First-principles data

Q: What does r2SCAN + spin-orbit coupling give for LaYCrN₄ (P2₁/m, no. 11)?
A: The 900 K conductivity-to-relaxation-time ratio (undoped) is 0.00038 ×10¹⁸ per Ω m s.

Q: What does HSE06 + spin-orbit coupling give for PtS (P4₂/m, no. 84)?
A: The undoped conductivity σ along lattice vector a divided by scattering time τ at 600 K is 0.00011 ×10¹⁸ per Ω m s, the undoped conductivity σ along lattice vector a divided by scattering time τ at 900 K is 0.0097 ×10¹⁸ per Ω m s, the c-axis electrical conductivity per relaxation time σ/τ of the undoped material at 600 K is 4.4e-05 ×10¹⁸ per Ω m s and the c-axis electrical conductivity per relaxation time σ/τ of the undoped material at 900 K is 0.0049 ×10¹⁸ per Ω m s.

Q: What does r2SCAN + spin-orbit coupling give for As2TeSe2 (R-3m) (remark: The undoped crystal's own electrons and holes change the coefficient by 10 μV/K or more up to 10¹⁹ per cm³ at 600 K and up to 10²⁰ at 900 K, and the second set's often at heavier doping and lower temperature too. Those values, of which some even have their sign reversed, hang on the gap, and on giving electrons and holes the same relaxation time. r2SCAN usually makes a gap too narrow. HSE06 gives these bands a gap of 0.52 eV)?
A: The 300 K conductivity-to-relaxation-time ratio (undoped) is 0.011 ×10¹⁸ per Ω m s, the 600 K conductivity-to-relaxation-time ratio (undoped) is 0.63 ×10¹⁸ per Ω m s and the 900 K conductivity-to-relaxation-time ratio (undoped) is 3.1 ×10¹⁸ per Ω m s.

Q: What does HSE06 + spin-orbit coupling give for Ca3Al2Ge2 (Immm)?
A: The 300 K conductivity-to-relaxation-time ratio (undoped) is 160 ×10¹⁸ per Ω m s, the 600 K conductivity-to-relaxation-time ratio (undoped) is 160 ×10¹⁸ per Ω m s and the 900 K conductivity-to-relaxation-time ratio (undoped) is 150 ×10¹⁸ per Ω m s.

Q: What does r2SCAN + spin-orbit coupling give for ZrTe3 (P21/m) (remark: The undoped crystal's own electrons and holes change the coefficient by 10 μV/K or more up to 10²¹ per cm³ at 300 K, up to 10²¹ at 600 K and up to 10²¹ at 900 K, and the second set's often at heavier doping and lower temperature too. Those values, of which some even have their sign reversed, hang on the overlap, and on giving electrons and holes the same relaxation time. r2SCAN can close a real gap. HSE06 gives these bands no gap)?
A: The undoped σ/τ along the least conducting axis at 300 K is 9.9 ×10¹⁸ per Ω m s, the undoped σ/τ along the least conducting axis at 600 K is 10 ×10¹⁸ per Ω m s and the undoped σ/τ along the least conducting axis at 900 K is 10 ×10¹⁸ per Ω m s.

Q: What does r2SCAN + spin-orbit coupling give for TlErS2 (R-3m)?
A: The undoped conductivity σ along lattice vector a divided by scattering time τ at 900 K is 0.00046 ×10¹⁸ per Ω m s and the c-axis electrical conductivity per relaxation time σ/τ of the undoped material at 900 K is 0.0010 ×10¹⁸ per Ω m s.

Q: What does r2SCAN + spin-orbit coupling give for ordered CuIn₀.₅Al₀.₅SeS (C2, no. 5) (remark: The undoped crystal's own electrons and holes change the coefficient by 10 μV/K or more up to 10¹⁸ per cm³ at 900 K, and the second set's often at heavier doping and lower temperature too. Those values hang on the gap, and on giving electrons and holes the same relaxation time. r2SCAN usually makes a gap too narrow. HSE06 gives these bands a gap of 1.71 eV)?
A: The 600 K conductivity-to-relaxation-time ratio (undoped) is 0.00095 ×10¹⁸ per Ω m s and the 900 K conductivity-to-relaxation-time ratio (undoped) is 0.036 ×10¹⁸ per Ω m s.

Q: What does r2SCAN + spin-orbit coupling give for CuInTeS (I2₁2₁2₁, no. 24) (remark: The undoped crystal's own electrons and holes change the coefficient by 10 μV/K or more up to 10¹⁸ per cm³ at 300 K, up to 10¹⁹ at 600 K and up to 10²⁰ at 900 K, and the second set's often at heavier doping and lower temperature too. Those values, of which some even have their sign reversed, hang on the gap, and on giving electrons and holes the same relaxation time. r2SCAN usually makes a gap too narrow. HSE06 gives these bands a gap of 0.71 eV)?
A: The c-axis electrical conductivity per relaxation time σ/τ of the undoped material at 300 K is 0.037 ×10¹⁸ per Ω m s, the c-axis electrical conductivity per relaxation time σ/τ of the undoped material at 600 K is 0.46 ×10¹⁸ per Ω m s and the c-axis electrical conductivity per relaxation time σ/τ of the undoped material at 900 K is 1.4 ×10¹⁸ per Ω m s.

Q: What does r2SCAN + spin-orbit coupling give for AgBi₂CuO₂Se₂ (P-4m2, no. 115) (remark: The undoped crystal's own electrons and holes change the coefficient by 10 μV/K or more up to 10¹⁹ per cm³ at 600 K and up to 10²⁰ at 900 K, and the second set's often at heavier doping and lower temperature too. Those values, of which some even have their sign reversed, hang on the gap, and on giving electrons and holes the same relaxation time. r2SCAN usually makes a gap too narrow. HSE06 gives these bands a gap of 0.83 eV)?
A: The undoped conductivity σ along lattice vector a divided by scattering time τ at 300 K is 0.0015 ×10¹⁸ per Ω m s, the undoped conductivity σ along lattice vector a divided by scattering time τ at 600 K is 0.23 ×10¹⁸ per Ω m s, the undoped conductivity σ along lattice vector a divided by scattering time τ at 900 K is 1.5 ×10¹⁸ per Ω m s, the c-axis electrical conductivity per relaxation time σ/τ of the undoped material at 300 K is 0.00064 ×10¹⁸ per Ω m s, the c-axis electrical conductivity per relaxation time σ/τ of the undoped material at 600 K is 0.068 ×10¹⁸ per Ω m s and the c-axis electrical conductivity per relaxation time σ/τ of the undoped material at 900 K is 0.32 ×10¹⁸ per Ω m s.

Q: What does r2SCAN + spin-orbit coupling give for In7Te10 (R32) (remark: The undoped crystal's own electrons and holes change the coefficient by 10 μV/K or more up to 10¹⁸ per cm³ at 900 K, and the second set's often at heavier doping and lower temperature too. Those values hang on the gap, and on giving electrons and holes the same relaxation time. r2SCAN usually makes a gap too narrow. In the DFT code and without spin-orbit coupling, HSE06 gives these bands a gap of 1.72 eV)?
A: The undoped conductivity σ along lattice vector a divided by scattering time τ at 600 K is 3e-05 ×10¹⁸ per Ω m s, the undoped conductivity σ along lattice vector a divided by scattering time τ at 900 K is 0.0026 ×10¹⁸ per Ω m s, the c-axis electrical conductivity per relaxation time σ/τ of the undoped material at 600 K is 4.4e-05 ×10¹⁸ per Ω m s and the c-axis electrical conductivity per relaxation time σ/τ of the undoped material at 900 K is 0.0035 ×10¹⁸ per Ω m s.

Q: What does r2SCAN + spin-orbit coupling give for Cu₂CdGeTeSe₃ (Cm, no. 8) (remark: The undoped crystal's own electrons and holes change the coefficient by 10 μV/K or more up to 10¹⁸ per cm³ at 300 K, up to 10¹⁹ at 600 K and up to 10²⁰ at 900 K, and the second set's often at heavier doping and lower temperature too. Those values, of which some even have their sign reversed, hang on the gap, and on giving electrons and holes the same relaxation time. r2SCAN usually makes a gap too narrow. HSE06 gives these bands a gap of 0.72 eV)?
A: The undoped electrical conductivity over relaxation time along the best-conducting direction at 300 K is 0.13 ×10¹⁸ per Ω m s, the undoped electrical conductivity over relaxation time along the best-conducting direction at 600 K is 0.78 ×10¹⁸ per Ω m s, the undoped electrical conductivity over relaxation time along the best-conducting direction at 900 K is 2.1 ×10¹⁸ per Ω m s, the σ2/τ (undoped, 300 K) is 0.11 ×10¹⁸ per Ω m s, the σ2/τ (undoped, 600 K) is 0.76 ×10¹⁸ per Ω m s and the σ2/τ (undoped, 900 K) is 2.0 ×10¹⁸ per Ω m s.

Task: estimate the r2SCAN + spin-orbit coupling result for Ba₂LaAg₅Se₆ (C2/m, no. 12).
Answer: 900 K conductivity-to-relaxation-time ratio (undoped) 0.00049 ×10¹⁸ per Ω m s

Q: What does r2SCAN + spin-orbit coupling give for Ca3Ga5 (Cmcm) (remark: The undoped crystal's own electrons and holes change the coefficient by 10 μV/K or more up to 10²¹ per cm³ at 300 K, up to 10²¹ at 600 K and up to 10²¹ at 900 K, and the second set's often at heavier doping and lower temperature too. Those values hang on the overlap, and on giving electrons and holes the same relaxation time. r2SCAN can close a real gap. HSE06 gives these bands no gap)?
A: The 300 K conductivity-to-relaxation-time ratio (undoped) is 170 ×10¹⁸ per Ω m s, the 600 K conductivity-to-relaxation-time ratio (undoped) is 170 ×10¹⁸ per Ω m s and the 900 K conductivity-to-relaxation-time ratio (undoped) is 170 ×10¹⁸ per Ω m s.

Task: estimate the r2SCAN + spin-orbit coupling result for ZnSnSbP (Cc) (remark: The undoped crystal's own electrons and holes change the coefficient by 10 μV/K or more up to 10¹⁸ per cm³ at 600 K and up to 10¹⁹ at 900 K, and the second set's often at heavier doping and lower temperature too. Those values hang on the gap, and on giving electrons and holes the same relaxation time. r2SCAN usually makes a gap too narrow. HSE06 gives these bands a gap of 0.91 eV).
Answer: 300 K conductivity-to-relaxation-time ratio (undoped) 3e-05 ×10¹⁸ per Ω m s, 600 K conductivity-to-relaxation-time ratio (undoped) 0.018 ×10¹⁸ per Ω m s and 900 K conductivity-to-relaxation-time ratio (undoped) 0.23 ×10¹⁸ per Ω m s

Q: What does r2SCAN + spin-orbit coupling give for CeTi₂O₆ (C2/c, no. 15)?
A: The 900 K conductivity-to-relaxation-time ratio (undoped) is 0.00041 ×10¹⁸ per Ω m s.

Q: What does HSE06 + spin-orbit coupling give for trigonal Se (P3121)?
A: The undoped conductivity σ along lattice vector a divided by scattering time τ at 900 K is 0.00074 ×10¹⁸ per Ω m s and the c-axis electrical conductivity per relaxation time σ/τ of the undoped material at 900 K is 0.0018 ×10¹⁸ per Ω m s.

Task: estimate the HSE06 + spin-orbit coupling result for Bi₆GeTe₁₀ (R-3m, no. 166).
Answer: 300 K conductivity-to-relaxation-time ratio (undoped) 0.39 ×10¹⁸ per Ω m s, 600 K conductivity-to-relaxation-time ratio (undoped) 1.8 ×10¹⁸ per Ω m s and 900 K conductivity-to-relaxation-time ratio (undoped) 4.0 ×10¹⁸ per Ω m s

Task: estimate the HSE06 + spin-orbit coupling result for BaBi₂O₅ (Cmcm, no. 63).
Answer: undoped conductivity σ along lattice vector a divided by scattering time τ at 300 K 0.92 ×10¹⁸ per Ω m s, undoped conductivity σ along lattice vector a divided by scattering time τ at 600 K 2.2 ×10¹⁸ per Ω m s, undoped conductivity σ along lattice vector a divided by scattering time τ at 900 K 4.5 ×10¹⁸ per Ω m s, intrinsic electrical conductivity in the b direction divided by the relaxation time at 300 K 2.0 ×10¹⁸ per Ω m s, intrinsic electrical conductivity in the b direction divided by the relaxation time at 600 K 3.9 ×10¹⁸ per Ω m s and intrinsic electrical conductivity in the b direction divided by the relaxation time at 900 K 6.0 ×10¹⁸ per Ω m s

Task: estimate the HSE06 + spin-orbit coupling result for CdGaSbSe (R3m, no. 160).
Answer: 600 K conductivity-to-relaxation-time ratio (undoped) 0.0014 ×10¹⁸ per Ω m s and 900 K conductivity-to-relaxation-time ratio (undoped) 0.029 ×10¹⁸ per Ω m s

Task: estimate the r2SCAN + spin-orbit coupling result for ordered Hg₀.₅Zn₀.₅Te (I-42d, no. 122) (remark: The undoped crystal's own electrons and holes change the coefficient by 10 μV/K or more up to 10¹⁸ per cm³ at 600 K and up to 10¹⁹ at 900 K, and the second set's often at heavier doping and lower temperature too. Those values, of which some even have their sign reversed, hang on the gap, and on giving electrons and holes the same relaxation time. r2SCAN usually makes a gap too narrow. HSE06 gives these bands a gap of 0.79 eV).
Answer: 300 K conductivity-to-relaxation-time ratio (undoped) 0.00080 ×10¹⁸ per Ω m s, 600 K conductivity-to-relaxation-time ratio (undoped) 0.075 ×10¹⁸ per Ω m s and 900 K conductivity-to-relaxation-time ratio (undoped) 0.40 ×10¹⁸ per Ω m s

Q: What does HSE06 + spin-orbit coupling give for NaInSe₂ (R-3m, no. 166)?
A: The 900 K conductivity-to-relaxation-time ratio (undoped) is 0.00028 ×10¹⁸ per Ω m s.

Task: estimate the r2SCAN + spin-orbit coupling result for Ba₂In₂O₅ (P4/mmm, no. 123) (remark: The undoped crystal's own electrons and holes change the coefficient by 10 μV/K or more up to 10¹⁸ per cm³ at 600 K and up to 10¹⁹ at 900 K, and the second set's often at heavier doping and lower temperature too. Those values, of which some even have their sign reversed, hang on the gap, and on giving electrons and holes the same relaxation time. r2SCAN usually makes a gap too narrow. HSE06 gives these bands a gap of 1.45 eV).
Answer: undoped conductivity σ along lattice vector a divided by scattering time τ at 600 K 0.0073 ×10¹⁸ per Ω m s, undoped conductivity σ along lattice vector a divided by scattering time τ at 900 K 0.13 ×10¹⁸ per Ω m s, c-axis electrical conductivity per relaxation time σ/τ of the undoped material at 600 K 0.0034 ×10¹⁸ per Ω m s and c-axis electrical conductivity per relaxation time σ/τ of the undoped material at 900 K 0.063 ×10¹⁸ per Ω m s

Q: What does r2SCAN + spin-orbit coupling give for ordered In₀.₂₅Ga₀.₇₅N (Cm, no. 8)?
A: The undoped electrical conductivity over relaxation time along the best-conducting direction at 900 K is 0.0013 ×10¹⁸ per Ω m s, the σ2/τ (undoped, 900 K) is 0.0013 ×10¹⁸ per Ω m s and the undoped σ/τ along the least conducting axis at 900 K is 0.0012 ×10¹⁸ per Ω m s.

Q: What does r2SCAN + spin-orbit coupling give for WSe₂ (P6₃mc, no. 186) (remark: The undoped crystal's own electrons and holes change the coefficient by 10 μV/K or more up to 10¹⁸ per cm³ at 900 K, and the second set's often at heavier doping and lower temperature too. Those values hang on the gap, and on giving electrons and holes the same relaxation time. r2SCAN usually makes a gap too narrow. HSE06 gives these bands a gap of 1.46 eV)?
A: The 600 K conductivity-to-relaxation-time ratio (undoped) is 0.00017 ×10¹⁸ per Ω m s and the 900 K conductivity-to-relaxation-time ratio (undoped) is 0.012 ×10¹⁸ per Ω m s.